At the r2SCAN+rVV10 level, orthorhombic Ba3Bi4 (Cmcm) shows a sunlight absorbed by an opaque piece of 52 %, a daylight through a 10 nm film of 32 %, a width of hyperbolic range of 0.00 eV and a mean interband ε2 from 800 to 2500 nm of 17.
According to r2SCAN meta-GGA, Ba4CaB3N6 (Im-3m) has a field gradient's asymmetry (B) of 0.00, a quadrupole coupling size (B) of 3.20 MHz, a highest NQR line (B) of 1.60 MHz, a field gradient Vzz (N) of 0.16 ×10²¹ V/m², a field gradient's asymmetry (N) of 0.00 and a quadrupole coupling size (N) of 0.078 MHz.
According to r2SCAN with HSE06 band edges, F_Se in monoclinic GeIrSe (P2_1) (2a (0.34, 0.26, 0.94), allowed μi giving the lowest defect ΔHf) has a formation energy with Fermi level at valence band top (charge +1) of 1.07 eV, a formation energy with Fermi level at valence band top (charge 0) of 1.62 eV and a formation energy with Fermi level at valence band top (charge -1) of 2.28 eV.
According to r2SCAN meta-GGA, orthorhombic B4DyFe (Pbam) has a net moment without 4f moments of 0.00 μB per formula unit.
At the r2SCAN meta-GGA level, cubic Ca2H6V (Fm-3m) shows an energy above hull of 4 meV/atom, a cohesive energy of 3.08 eV/atom and a density of 2.35 g/cm³.
At the r2SCAN meta-GGA level, orthorhombic B7TaY3 (Cmcm) shows an elastic constant (C11) of 346 GPa, an elastic constant (C12) of 85.2 GPa, an elastic constant (C13) of 77.8 GPa, an elastic constant (C22) of 304 GPa, an elastic constant (C23) of 90.5 GPa and an elastic constant (C33) of 365 GPa.
At the r2SCAN meta-GGA level, Zr2FeCo (P4/mmm) shows a colour CIELAB (L*) of 77, a colour CIELAB (a*) of -1, a colour CIELAB (b*) of 0.00 and a colour CIELAB (C*) of 1.
According to r2SCAN meta-GGA, hexagonal Ga2Hf6Ir (P-62m) has a mean Bader charge (Hf) of 0.99 e, a mean Bader charge (Ir) of -2.71 e and a mean Bader charge (Ga) of -1.61 e.